We ran r2SCAN on Cd4ZnTe5 (R3m) and found that its density is 5.66 g/cm³, its energy above competing phases is 14 meV/atom and its cohesive energy is 2.26 eV/atom.